Simulation summary

Formula & Space group & Functional & Result \\
\hline
YNi4In & F-43m & PET-OMat-S (machine-learned potential) & unit cell volume 348.3 Å³; number of atoms in the cell 24 \\
PtIrCu2Al6 & P3m1 & DFT-r2SCAN & unit cell volume 153.2 Å³; number of atoms in the cell 10; volume per atom 15.32 Å³ \\